Calculated properties

MACE-MPA-0 (machine-learned potential) predicts that Ti$_{2}$Ta$_{2}$W$_{2}$C$_{3}$ [C2/m, monoclinic] has a volume of the conventional unit cell (18 atoms) of 234.4 Å³ and a volume per atom of 13.02 Å³.
HSEsol gives LaAlN$_{2}$ [P3$_{1}$21, trigonal] a volume of the conventional unit cell of 171.0 Å³ and a number of atoms in the cell of 12.
PBEsol gives PdPtAl4 [P4/mmm] a volume of the conventional unit cell (6 atoms) of 102.2 Å³ and a volume per atom of 17.03 Å³.
r2SCAN predicts that Nb4SiS4 [I4/mcm] has a volume of the conventional unit cell of 1008 Å³ and a number of atoms in the cell of 36.